Computed values

* copper diarsenate (Cu2As2O7) (C2/m, monoclinic), uniaxially strained by +1.6% along [001], zero transverse strain: LDA computed energy band gap 0.0 eV